Computed values

ordered Ba₀.₅Ca₀.₅TiO₃ [#107] by r²SCAN -> D_calc 4.92 g/cc, energy of cohesion 6.43 eV atom⁻¹
2H-AgNiO2 [P63/mmc] by r²SCAN+rVV10 -> D_calc 7.37 g/cc, decomposition energy (negative if stable) -57 meV per atom, energy of cohesion 4.29 eV atom⁻¹, total DOS at the Fermi energy 0.38 per eV per atom
CaGe₂ [#139] by r²SCAN -> D_calc 4.096 g/cc, average nearest-neighbor distance ⟨d_NN⟩ 2.525 Å, lattice constant a 4.285 Å, unit-cell parameter c 8.183 Å, mean first-shell distance at the Ge site 2.323 Å
LaCoPtAl₅ [#44] by r²SCAN -> D_calc 6.13 g/cc, decomposition energy (negative if stable) 30 meV per atom, energy of cohesion 4.76 eV atom⁻¹, total DOS at the Fermi energy 0.36 per eV per atom
CsBaBiF₆ [#11] by r²SCAN -> D_calc 5.50 g/cc, decomposition energy (negative if stable) 20 meV per atom, energy of cohesion 4.37 eV atom⁻¹
HoNiSi [Pnma] by r²SCAN -> D_calc 8.38 g/cc, decomposition energy (negative if stable) -26 meV per atom, total DOS at the Fermi energy 0.54 per eV per atom
RhAuCd₂ [#225] by r²SCAN -> D_calc 12.56 g/cc, energy of cohesion 2.91 eV atom⁻¹, total DOS at the Fermi energy 0.50 per eV per atom
Y₂WO₆ [#15] by GGA-PBE -> D_calc 6.41 g/cc, decomposition energy (negative if stable) 23 meV per atom, energy of cohesion 6.97 eV atom⁻¹; vs experimental value: Y2WO6 (P21/m): density 6630 kg/m³
AcCu [Pnma] by r²SCAN -> D_calc 8.71 g/cc, decomposition energy (negative if stable) 15 meV per atom, energy of cohesion 3.84 eV atom⁻¹, total DOS at the Fermi energy 0.63 per eV per atom
CdAsP [#91] by r²SCAN+rVV10 -> D_calc 5.17 g/cc, decomposition energy (negative if stable) 25 meV per atom, energy of cohesion 2.77 eV atom⁻¹
CaIn₂ [#74] by r²SCAN -> D_calc 5.47 g/cc, decomposition energy (negative if stable) 61 meV per atom, energy of cohesion 2.83 eV atom⁻¹, total DOS at the Fermi energy 0.35 per eV per atom
Zn(OCN)₂ [#164] by r²SCAN+rVV10 -> D_calc 2.90 g/cc, decomposition energy (negative if stable) 203 meV per atom, energy of cohesion 5.24 eV atom⁻¹
ScCrAl [Imma] by GGA-PBE -> D_calc 3.96 g/cc, decomposition energy (negative if stable) 86 meV per atom, energy of cohesion 4.11 eV atom⁻¹, total DOS at the Fermi energy 0.94 per eV per atom
LiTaO3 [P4/mbm] by GGA-PBE -> D_calc 6.742 g/cc, average nearest-neighbor distance ⟨d_NN⟩ 2.068 Å, lattice constant a 5.427 Å, unit-cell parameter c 3.945 Å, average Li-site bond length (12 nearest neighbors) 2.758 Å; vs experimental value: LiTaO3 (3m, R3c): density 7.45 g/cm³ (single crystal)
MgTi₄C₂S [#187] by r²SCAN -> D_calc 4.02 g/cc, decomposition energy (negative if stable) 25 meV per atom, energy of cohesion 5.81 eV atom⁻¹, total DOS at the Fermi energy 0.36 per eV per atom
α-NaVO3 [C2/c] by r²SCAN -> D_calc 2.93 g/cc, energy of cohesion 5.36 eV atom⁻¹; vs experimental value: density 2.91 g/cm³ (α, monoclinic, single crystal, calculated from measured cell, X-ray density)